Simulation summary

[LDA] B2 rhodium aluminide (Pm3̄m): average DOS within approximately ±0.2 eV of the Fermi level = 0.308 states/eV per atom, mean magnitude of the group velocity on the Fermi surface = 5.262 10⁵ m/s
[rVV10] La₃Se₄ (R3̄m): average DOS within approximately ±0.2 eV of the Fermi level = 0.365 states/eV per atom, VRH shear modulus G = 12.93 GPa, VRH Young's modulus = 34.54 GPa, elastic constant C11 = 72.84 GPa, elastic constant C12 = 26.28 GPa, elastic constant C13 = 22.41 GPa
[PBEsol] Ru3Al5 (Cmm2) (remark: doubtful: it relaxed to a cell whose proportions differ from the given one's by over 8%): average DOS within approximately ±0.2 eV of the Fermi level = 0.297 states/eV per atom
[PBEsol+SOC] Mn₇Ge (Fm3̄m): average DOS within approximately ±0.2 eV of the Fermi level = 1.472 states/eV per atom, maximum spin magnetic moment on a single atom = 3.374 Bohr magnetons, maximum on-site orbital magnetic moment (absolute value) = 0.005 Bohr magnetons
[MS2] SnCuPdZr (F4̄3m): average DOS within approximately ±0.2 eV of the Fermi level = 0.347 states/eV per atom, mean magnitude of the group velocity on the Fermi surface = 6.586 10⁵ m/s
[rev-vdW-DF2] NbSeTe, freestanding sheet, bilayer, one layer rotated by 180°, Se directly above Nb: average DOS within approximately ±0.2 eV of the Fermi level = 1.044 states/eV per atom
[PBEsol] PdNiMn₂ (P4/nmm) (remark: not the ground state): average DOS within approximately ±0.2 eV of the Fermi level = 0.846 states/eV per atom, degree of spin polarisation around EF = 25.04 %, maximum spin magnetic moment on a single atom = 3.564 Bohr magnetons, MAE per unit volume (positive for easy-axis anisotropy) = 0.202 MJ/m³, orbital magnetic moment of the most magnetic element = 0.006 Bohr magnetons, VRH shear modulus G = 75.54 GPa
[rVV10+SOC] V₂ZrS₂Se₄ (C2): average DOS within approximately ±0.2 eV of the Fermi level = 0.520 states/eV per atom, maximum spin magnetic moment on a single atom = 1.165 Bohr magnetons, maximum on-site orbital magnetic moment (absolute value) = 0.028 Bohr magnetons